DFT results

When monoclinic Cl4 Ge1 (space group P21/c) is calculated with r2SCAN+rVV10, the net moment is 0.00 μB/formula unit.
We ran DFT-r2SCAN on hexagonal Ba1 Hg1 Sn1 (space group P-6m2) and found that its total spin moment per formula unit is 0.00 μB.
We ran WC on ZrTaCrC (space group P-6m2) (remark: another spin order may be lower) and found that its net moment is 0.72 μB/formula unit.
When Au2InGa3 (space group P-4m2) is calculated with DFT-r2SCAN, the net moment is 0.00 μB/formula unit.